| Formula | Space group | Case | Theory | Remark | Result | measured |
|---|---|---|---|---|---|---|
| NaNCO | R3m | +1% biaxial strain in the (11-20) plane | r2SCAN | - | lattice constant a 3.580 Å; unit-cell parameter c 15.22 Å; ρ 1.935 g/cm3; avg. NN distance r$_{NN}$ 1.506 Å; d$_{min}$(Na–first shell) 2.428 Å; longest Na–X distance (X = first-shell neighbor) 2.478 Å | unstrained NaNCO (F5_1 type, R3m): density = 1.937 g/cm³; unstrained NaNCO (R3m): a = 3.576, c = 15.1 Å |
| full-Heusler GdPd$_{2}$Bi | - | - | r2SCAN | - | ρ 11.57 g/cm3; E$_{hull}$ (compound itself excluded from the hull) 110 meV atom⁻¹; cohesion energy 4.36 eV per atom; total DOS at the Fermi energy 0.27 per eV per atom | - |
| cubic barium strontium sulfide (BaSr$_{3}$S$_{4}$) | Pm-3m, #221 | - | PBEsol | - | aggregate compressional wave velocity V$_{P}$ 4.892 km/s; S-wave velocity of the polycrystalline material 2.847 km/s; Debye temperature from elastic constants 309.4 K | - |
| MnNbBr6 | P312 | double counting: following, kelvin: 600 | PBEsol+DMFT at 600 K, paramagnetic | - | calculated energy gap of the paramagnetic state from dynamical mean-field theory 0.0 eV; DMFT long-time local moment along one axis in the paramagnetic state, maximum over sites 4.8 Bohr magnetons; highest DMFT-calculated instantaneous local moment along the quantization axis 4.84 Bohr magnetons | - |
| trigonal sodium silver titanium fluoride (NaAgTiF$_{6}$) | P-31c, #163 | compare: mixture | PBE against the same mixture | - | PBE energy relative to the mixture of competing phases 27 meV atom⁻¹ | - |
| rhombohedral thallium scandium telluride (TlScTe$_{2}$) | R-3m, #166 | - | r2SCAN+rVV10 | - | low-frequency dielectric constant 24.9 | - |
| monoclinic ScVAs$_{2}$Cl$_{2}$ | Pm, #6 | sheet, 2 layers | PBE+D3(BJ) | doubtful | cleaving energy 0.26 J m⁻² | - |
| Ti4FeGeSb2 | I4/mcm | no spin | r2SCAN | - | volume per atom 16.6 Å³/atom | - |
| Li2IrPd | R-3m | - | a learned potential, harmonic, on a structure that the potential relaxed and DFT didn't | - | wavenumber of the lowest-lying q = 0 optical phonon computed with an ML potential (negative for an unstable mode) 41 cm-1; MLIP highest zone-center phonon frequency without the non-analytical correction 466 cm-1; lowest phonon frequency at cell-doubling wavevectors from a machine-learning potential (negative if imaginary) 24 cm-1; most negative phonon frequency (MLIP, 0 if no imaginary modes) 0 cm-1; maximum phonon frequency (machine-learning potential) 493 cm-1; mean phonon frequency ⟨ω⟩ (MLIP) 250 cm-1 | - |
| AuCu3-type YIn$_{3}$ | - | -0.5% biaxial strain in the (001) plane | PBEsol | - | ρ 7.614 g/cm3; avg. NN distance r$_{NN}$ 3.212 Å; d$_{min}$(Y–first shell) 3.212 Å; longest Y–X distance (X = first-shell neighbor) 3.225 Å; out-of-plane strain ε$_{⊥}$ for the (001) orientation 0.317 % | - |
| orthorhombic Cu$_{2}$SiSe$_{3}$ | Imm2, #44 | - | r2SCAN | - | ρ 5.24 g/cm3; E$_{hull}$ (compound itself excluded from the hull) 25 meV atom⁻¹; cohesion energy 3.69 eV per atom | Cu2SiSe3 (β, monoclinic, Cc): density = 5.237 g/cm³ (X-ray density) |
| delafossite silver indium oxide | - | at 5 GPa | PBEsol | - | lowest ω$_{opt}$(Γ) (< 0 if imaginary) 81.36 cm-1; directionally averaged lattice thermal conductivity κ$_{L}$ at 300 K 21.28 W/(m·K); κ$_{ph}$(300 K) perpendicular to the c axis 19.83 W/(m·K); c-axis κ$_{lat}$ at 300 K 24.19 W/(m·K); average lattice thermal conductivity of the isotopically pure crystal at 300 K 21.39 W/(m·K) | - |
| tetragonal thorium zirconium oxide (Th$_{3}$ZrO$_{8}$) | I-42m, #121 | - | an independent-particle absorption spectrum (r2SCAN, shifted to HSE06's gap) | - | polarization anisotropy of the absorption onset 0.04 eV; optical absorption coefficient α at 589 nm 0.00 per μm; double refraction for 589 nm light 0.006; calculated absorption onset offset E$_{onset}$ − E$_{g}$ 0.16 eV | - |
| Heusler YAg$_{2}$In | - | - | r2SCAN | - | G 27 GPa; Young's modulus 73 GPa | - |
| cubic W$_{7}$Ti intermetallic | Pm-3, #200 | - | PBEsol | - | λ$_{e}$-ph 0.402; mean free path of electrons at 300 K 4.907 nm | - |
| hexagonal Sc$_{2}$MgMo$_{3}$ intermetallic | P6$_{3}$/mmc, #194 | - | PBE | - | ρ 5.91 g/cm3; E$_{hull}$ (compound itself excluded from the hull) 119 meV atom⁻¹; cohesion energy 4.68 eV per atom; total DOS at the Fermi energy 1.24 per eV per atom | - |